First-principles data

r2SCAN+rVV10 with HSE06 band edges predicts that a film of SrTiO3(100) (Pm-3m) on Hg2GeSe4(001) (I-4) has a valence offset (film less substrate) of -1.05 eV and a conduction offset (film less substrate) of 1.17 eV.
r2SCAN+rVV10 with HSE06 band edges gives a film of PbClF(001) (P4/nmm) on CaO2(001) (I4/mmm) a valence offset (film less substrate) of -1.52 eV and a conduction offset (film less substrate) of -2.35 eV.
r2SCAN+rVV10 with HSE06 band edges gives a film of InAs(110) (F-43m) on ZrO2(110) (Pca21) a valence offset (film less substrate) of 3.03 eV and a conduction offset (film less substrate) of -2.18 eV.
r2SCAN+rVV10 with HSE06 band edges gives a film of Ag3PO4(110) (P-43n) on PbSe(110) (Fm-3m) a valence offset (film less substrate) of -1.42 eV and a conduction offset (film less substrate) of 0.0343 eV.
r2SCAN+rVV10 with HSE06 band edges predicts that a film of AgAuF4(110) (I4/mcm) on CuGaSe2(110) (I-42d) has a valence offset (film less substrate) of -1.16 eV and a conduction offset (film less substrate) of -0.220 eV.
r2SCAN+rVV10 with HSE06 band edges predicts that a film of KMgF3(110) (Pm-3m) on La2TiO5(001) (Pnma) has a valence offset (film less substrate) of -3.36 eV and a conduction offset (film less substrate) of 1.34 eV.
r2SCAN+rVV10 with HSE06 band edges predicts that a film of Cu2HgSiSe4(010) (Pmn21) on MgGeO3(11-1) (C2/c) has a valence offset (film less substrate) of 3.17 eV and a conduction offset (film less substrate) of -0.37 eV.
r2SCAN+rVV10 with HSE06 band edges predicts that Fm-3m BaTe(100) on P4/mbm KAlF4(001) has a valence offset (film less substrate) of 4.07 eV and a conduction offset (film less substrate) of -3.59 eV.
r2SCAN+rVV10 with HSE06 band edges predicts that a film of Pr2O3(110) (Ia-3) on Cu3TaS4(110) (P-43m) (remark: 4f levels left out) has a valence offset (film less substrate) of -1.20 eV and a conduction offset (film less substrate) of 1.00 eV.
r2SCAN+rVV10 with HSE06 band edges predicts that a film of HfS2(0001) (P-3m1) on Mg2Sn(111) (Fm-3m) has a valence offset (film less substrate) of -1.76 eV and a conduction offset (film less substrate) of 0.0465 eV.
r2SCAN+rVV10 with HSE06 band edges gives Pnma LaCrO3(110) on R-3m NaRhO2(0001) a valence offset (film less substrate) of -1.19 eV and a conduction offset (film less substrate) of -0.03 eV.
r2SCAN+rVV10 with HSE06 band edges predicts that Pnma Sb2Se3(100) on Cmce BaB2Se6(001) has a valence offset (film less substrate) of 0.576 eV and a conduction offset (film less substrate) of -0.673 eV.
r2SCAN+rVV10 with HSE06 band edges gives a film of K2O(111) (Fm-3m) on Ag5SbS4(010) (Cmc21) a valence offset (film less substrate) of 0.83 eV and a conduction offset (film less substrate) of 2.57 eV.
r2SCAN+rVV10 with HSE06 band edges gives a film of InS(010) (Pnnm) on BaMg2As2(0001) (P-3m1) a valence offset (film less substrate) of -0.72 eV and a conduction offset (film less substrate) of -0.40 eV.
r2SCAN+rVV10 with HSE06 band edges gives a film of Cs2ZrCl6(111) (Fm-3m) on Rb2TeCl6(111) (Fm-3m) a valence offset (film less substrate) of -1.42 eV and a conduction offset (film less substrate) of 0.428 eV.
r2SCAN+rVV10 with HSE06 band edges gives a film of La2Si2O7(011) (P21/c) on HfZrO4(001) (P-1) [baddeleyite (001)] a valence offset (film less substrate) of 0.69 eV and a conduction offset (film less substrate) of 2.27 eV.
r2SCAN+rVV10 with HSE06 band edges gives a film of GaN(110) (F-43m) on BaAgSb(10-10) (P63/mmc) a valence offset (film less substrate) of -2.72 eV and a conduction offset (film less substrate) of -0.0670 eV.
r2SCAN+rVV10 with HSE06 band edges gives a film of RbLuSe2(10-14) (R-3m) on La2SiO5(100) (P21/c) a valence offset (film less substrate) of 2.08 eV and a conduction offset (film less substrate) of -1.50 eV.
r2SCAN+rVV10 with HSE06 band edges gives a film of Ag2GeO3(001) (P212121) on Ag2O(110) (Pn-3m) a valence offset (film less substrate) of -0.42 eV and a conduction offset (film less substrate) of -0.22 eV.
r2SCAN+rVV10 with HSE06 band edges gives a film of TaRuSb(110) (F-43m) on SiGe(110) (F-43m) a valence offset (film less substrate) of -0.66 eV and a conduction offset (film less substrate) of -0.42 eV.
r2SCAN+rVV10 with HSE06 band edges predicts that a film of Li2O(111) (Fm-3m) on Si(100) (Fd-3m) has a valence offset (film less substrate) of -3.71 eV and a conduction offset (film less substrate) of 1.84 eV.
r2SCAN+rVV10 with HSE06 band edges gives a film of Nd2O3(01-11) (P-3m1) on BeSe(100) (F-43m) (remark: 4f levels left out) a valence offset (film less substrate) of -2.13 eV and a conduction offset (film less substrate) of -0.189 eV.
r2SCAN+rVV10 with HSE06 band edges predicts that a film of CaSnO3(01-12) (R-3) on Ba2BiSbO6(0001) (R-3) has a valence offset (film less substrate) of -1.85 eV.
r2SCAN+rVV10 with HSE06 band edges gives a film of PbS(100) (Fm-3m) on CdSe(110) (F-43m) a valence offset (film less substrate) of 0.649 eV.
r2SCAN+rVV10 with HSE06 band edges predicts that a film of Li3N(10-10) (P6/mmm) on BaMg2P2(0001) (P-3m1) has a valence offset (film less substrate) of -0.19 eV and a conduction offset (film less substrate) of 0.06 eV.
r2SCAN+rVV10 with HSE06 band edges gives Fm-3m KF(100) on F-43m SiC(110) a valence offset (film less substrate) of -4.07 eV and a conduction offset (film less substrate) of 2.11 eV.
r2SCAN+rVV10 with HSE06 band edges gives a film of GaN(10-10) (P63mc) on SiC(111)B (F-43m) (remark: this method missed its lab check) a valence offset (film less substrate) of -0.83 eV and a conduction offset (film less substrate) of 0.14 eV. Measurements on the interface of GaN with SiC find a valence band offset of 0.48 eV (in size, (0001) face, type II, capacitance-voltage). Measurements on the interface of SiC with GaN find a conduction band offset of 0.62 eV (in size, on 6H-SiC, type-II).
r2SCAN+rVV10 with HSE06 band edges gives a film of La2Hf2O7(110) (Fd-3m) on ScPdSb(110) (F-43m) a valence offset (film less substrate) of -3.91 eV and a conduction offset (film less substrate) of 1.60 eV.
HSE06 hybrid DFT predicts that a film of InAs(110) (F-43m) on InGaSb2(100) (P-4m2) [zincblende (110)], coincidence cell 3 (remark: this method missed its lab check) has a valence offset (film less substrate) of -0.70 eV and a conduction offset (film less substrate) of -0.53 eV.
r2SCAN+rVV10 with HSE06 band edges predicts that a film of Ba2SnO4(001) (I4/mmm) on BaSnO3(100) (Pm-3m) has a valence offset (film less substrate) of 0.0979 eV and a conduction offset (film less substrate) of 1.94 eV.
r2SCAN+rVV10 predicts that a film of ZnTe(110) (F-43m) on CdZnTe2(112) (P-4m2) [zincblende (110)] (remark: not checked against measurements) has a valence offset (film less substrate) of 0.01 eV and a conduction offset (film less substrate) of 0.47 eV.
r2SCAN+rVV10 predicts that a film of CdZnTe2(001) (P-4m2) [zincblende (100)] on GaSb(100) (F-43m), coincidence cell 2 (remark: not checked against measurements) has a valence offset (film less substrate) of -0.48 eV and a conduction offset (film less substrate) of 0.34 eV.